Simulation summary

crystal  space group  case  theory  remark  result
a-Si₀.₉₅Al₀.₀₅O₀.₀₆₇N₁.₂₇₂  -  -  r²SCAN+rVV10  a learned potential made the glass  ε∞ 4.07; static relative permittivity 8.37
WFe₄SiB₂  I4/mcm, tetragonal  -  r²SCAN  -  magnetic moment per atom 0.00 Bohr magnetons per atom
Y₄Si₃  I-43d, cubic  -  r²SCAN  -  real part ε1 of the complex permittivity for 633 nm light 2.4; ε2 at 633 nm 17
Pb₆LaO₇Cl  C2/m, monoclinic  -  r²SCAN+rVV10 and r²SCAN  -  αe 1.97; electron polaron binding energy 78 meV; electron-polaron mass m_pol 0.83 mₑ; mean LO phonon frequency ωLO 38 meV
amorphous As28Ga12Ge11Se49  -  -  r²SCAN  a learned potential made the glass  static relative permittivity 13.198
BaTi₂Nb₂O₆  P4/mmm, tetragonal  neutral missing Nb atom (VNb), 33-atom cell  r²SCAN  -  mean outward displacement of first-shell atoms from the defect site 0.059 angstrom; max. displacement of host atoms 0.161 angstrom
WO2F2  Pmc21  electrons  r²SCAN+SOC  -  Seebeck coefficient at 300 K and a carrier concentration of 1e+18 cm⁻³ -553 μV K⁻¹; Seebeck coefficient at 300 K and a carrier concentration of 1e+19 cm⁻³ -355 μV K⁻¹; Seebeck coefficient at 300 K and a carrier concentration of 1e+20 cm⁻³ -159 μV K⁻¹; Seebeck coefficient at 300 K and a carrier concentration of 1e+21 cm⁻³ -25 μV K⁻¹
MnAlPaO₅  C2/c, monoclinic  -  r²SCAN+U  -  me* (DOS) 34 mₑ; Nc at 300 K 5e+21 per cm³; energy separation to the next conduction band of the same spin 0.01 eV; effective hole mass 2.3 mₑ; valence-band density-of-states effective mass 3.4 mₑ; hole effective density of states (Nv) at 300 K 1.6e+20 per cm³
NiAl₂S₄  P4₁22, tetragonal  -  r²SCAN  -  phonon cutoff frequency 482 cm^-1; maximum longitudinal phonon frequency at the Gamma point 475 cm^-1; average phonon frequency 267 cm^-1; TD derived from the average phonon frequency 512 K; largest gap in the vibrational density of states (VDOS) 0 cm^-1; zero-point energy 49.6 meV/atom
CaPb₂Br₆  -  nanosheet  r²SCAN  -  ionization potential 7.31 eV
ScSbSe₃  P2₁/m, monoclinic  -  HSE06+SOC  -  intrinsic S(600 K) along the σ_max axis -521 μV K⁻¹; intrinsic S(900 K) along the σ_max axis -315 μV K⁻¹; zero-doping Seebeck coefficient at 600 K in the second most conductive principal direction 398 μV K⁻¹; zero-doping Seebeck coefficient at 900 K in the second most conductive principal direction 301 μV K⁻¹; Seebeck coefficient S of the undoped material at 600 K along the principal axis of lowest conductivity 940 μV K⁻¹; Seebeck coefficient S of the undoped material at 900 K along the principal axis of lowest conductivity 650 μV K⁻¹
Sc5Co6Al  Cmmm  -  r²SCAN  -  plasma frequency 2.47 eV; rms Fermi velocity ⟨v_F²⟩^(1/2) 3.71 ×10⁵ m/s; figure of merit ρ0λ 31.9 ×10⁻¹⁶ Ω m²; smallest principal plasma frequency 2.32 eV; maximum Drude plasma frequency 2.65 eV; best-axis ρλ 26.9 ×10⁻¹⁶ Ω m²